r²SCAN+rVV10 predicts that amorphous zirconium hafnium aluminum oxynitride (Zr0.69Hf0.24Al0.07O0.786N0.786) (remark: a learned potential made the glass) has a vibrational entropy (300 K) of 2.27 k_B per atom and an E_ZPE of 69.7 meV per atom.
r2SCAN meta-GGA gives CoMn3Ta4 in #47 an energy above the convex hull of 19 meV per atom, a cohesive energy E_c of 5.92 eV/atom, a DOS at the Fermi level of 0.29 per eV per atom, a bare linear specific-heat coefficient γ_b of 5.44 mJ/(mol K²), a ρ of 13.84 g/cm3 and a ΔE_f with SOC of -0.155 eV/atom.
PBEsol+DMFT predicts that VP4 in #15 (+0.5% biaxial strain in the (100) plane) has a Sommerfeld coefficient of 9.170 mJ/(mol K²).
a learned potential, quasi-harmonic to first order, at constant pressure, without any electrons' part, on a structure that the potential relaxed and DFT didn't gives Zn2Cu4Sr in #62 a C_p at 300 K (MLIP) of 174.3 J/(mol K).
PBEsol+DMFT predicts that MoWTa2 in #225 has a Sommerfeld coefficient of 6.468 mJ/(mol K²).
r²SCAN+rVV10 predicts that Sn6TiF16 in #15 has a S_vib at 50 K of 113 J/(mol K), a S_vib at 100 K of 276 J/(mol K), a S_vib at 200 K of 543 J/(mol K), a S_vib at 298 K of 734 J/(mol K), a S_vib at 600 K of 1109 J/(mol K) and a S_vib at 1000 K of 1396 J/(mol K).
r2SCAN meta-GGA gives Al5Ru4Mn in #123 an energy above the convex hull of 52 meV per atom, a cohesive energy E_c of 5.30 eV/atom, a DOS at the Fermi level of 0.61 per eV per atom, a bare linear specific-heat coefficient γ_b of 14.4 mJ/(mol K²) and a ρ of 7.32 g/cm3.
PBEsol+DMFT gives PtPd2CoTe6 in #148 a Sommerfeld coefficient of 12.09 mJ/(mol K²).
PBEsol+DMFT gives Al3Rh3Co2 in #123 a Sommerfeld coefficient of 55.824 mJ/(mol K²).
r2SCAN meta-GGA predicts that Co0.76Si0.13Sc0.11 metallic glass (remark: a learned potential made the glass) has a vibrational entropy (300 K) of 3.50 k_B per atom and an E_ZPE of 38.2 meV per atom.
r2SCAN meta-GGA gives Ga5MnZr in #123 an energy above the convex hull of 33 meV per atom, a cohesive energy E_c of 3.65 eV/atom, a DOS at the Fermi level of 0.27 per eV per atom, a bare linear specific-heat coefficient γ_b of 4.48 mJ/(mol K²) and a ρ of 7.06 g/cm3.
r²SCAN+rVV10 gives AgBaS2 in #123 an energy above the convex hull of 58 meV per atom, a cohesive energy E_c of 4.13 eV/atom, a DOS at the Fermi level of 0.26 per eV per atom, a bare linear specific-heat coefficient γ_b of 2.44 mJ/(mol K²) and a ρ of 5.00 g/cm3.